DFT results

Within r2SCAN with HSE06 band edges, substitutional sulfur on the phosphorus site (S_P) in SrSi7P10 (space group P1, #1) (site 1a at 0.55 0.16 0.91, in the growth that favours it most) is found to have a formation energy (E_F = E_g/2) of 0.46 eV.

Substitutional neodymium on the barium site (Nd_Ba) in BaB2Se4 (space group Cc, #9) (in the growth that favours it most) was studied in r2SCAN+rVV10 with HSE06 band edges, where its formation energy (E_F = E_g/2) equals 1.68 eV.

Within r2SCAN with HSE06 band edges, substitutional cobalt on the bismuth site (Co_Bi) in Ag3BiO3 (space group I41, #80) (site 8b at 0.1 0.78 0.63, in equilibrium with the phases into which the crystal would decompose) (remark: further charges may be stable) is found to have a formation energy (E_F = E_g/2) of 1.91 eV.

Si on C's site in 4H-SiC (space group P63mc) (site 2a at 0 0 0.19, in the growth that favours it most) was studied in r2SCAN with HSE06 band edges, where its formation energy (E_F = E_g/2) equals 3.72 eV.

Within r2SCAN with HSE06 band edges, a missing aluminum atom (V_Al) in Cu3GaAl2Se6 (space group C2, #5) (site 2a at 0 0.5 0, in the growth that favours it most) (remark: further charges may be stable) is found to have a formation energy (E_F = E_g/2) of 1.42 eV.

Substitutional sulfur on the oxygen site (S_O) in monoclinic dysprosium oxide (site 2a at 0 0 0, in the growth that favours it most) was studied in r2SCAN with HSE06 band edges (remark: further charges may be stable), where its formation energy (E_F = E_g/2) equals 1.26 eV.

Within r2SCAN with HSE06 band edges, interstitial Cd in Ca9CdO10 (space group C2/m) (in the growth that favours it most) (remark: further charges may be stable) is found to have a formation energy (E_F = E_g/2) of 6.45 eV.

Substitutional fluorine on the sulfur site (F_S) in CuSbS3 (space group R-3, #148) (in the growth that favours it most) was studied in r2SCAN+rVV10 with HSE06 band edges (remark: further charges may be stable), where its formation energy (E_F = E_g/2) equals 0.72 eV.

Within r2SCAN+rVV10 with HSE06 band edges, an yttrium-on-cadmium antisite defect (Y_Cd) in CsYCdSe3 (space group Cmcm, #63) (in the growth that favours it most) (remark: further charges may be stable) is found to have a formation energy (E_F = E_g/2) of 1.50 eV.

Interstitial Al in Al4B6O15 (space group R3) (in the growth that favours it most) was studied in r2SCAN with HSE06 band edges (remark: further charges may be stable), where its formation energy (E_F = E_g/2) equals 4.65 eV.

Within r2SCAN with HSE06 band edges, substitutional carbon on the phosphorus site (C_P) in ordered BeSnAs1.5P0.5 (space group C2, #5) (in the growth that favours it most) is found to have a formation energy (E_F = E_g/2) of 2.06 eV.

Within r2SCAN with HSE06 band edges, substitutional holmium on the antimony site (Ho_Sb) in WSb2O6 (space group P-1, #2) (site 2i at 0.42 0.37 0.33, in the growth that favours it most) (remark: further charges may be stable) is found to have a formation energy (E_F = E_g/2) of 1.14 eV.

Within r2SCAN+rVV10 with HSE06 band edges, a missing sulfur atom (V_S) in Ag2HgGeTeS3 (space group Cm, #8) (site 4b at 0.35 0.28 0.23, in the growth that favours it most) (remark: further charges may be stable) is found to have a formation energy (E_F = E_g/2) of 1.25 eV.

Within r2SCAN with HSE06 band edges, an indium-on-gallium antisite defect (In_Ga) in Cu3In2GaSe6 (space group C2, #5) (in the growth that favours it most) is found to have a formation energy (E_F = E_g/2) of -0.01 eV.

The oxygen self-interstitial (O_i) in powellite (calcium molybdate) (in the growth that favours it most) was studied in r2SCAN with HSE06 band edges (remark: further charges may be stable), where its formation energy (E_F = E_g/2) equals 2.79 eV.

Interstitial F in BaZrF6 (space group Cmme) (in the growth that favours it most) was studied in r2SCAN with HSE06 band edges, where its formation energy (E_F = E_g/2) equals -0.28 eV.